1. AgBi2InS5 in Cmc2_1, S vacancy, 4a site (0, 0.43, 0.93), most favorable growth conditions for the defect: r2SCAN with HSE06 band edges formation energy with Fermi level in mid gap 0.74 eV
2. DyPSe3S in P-1, S vacancy, in the growth limit that most favours this defect: r2SCAN+rVV10 with HSE06 band edges (remark: further charges may be stable) formation energy with Fermi level in mid gap 1.25 eV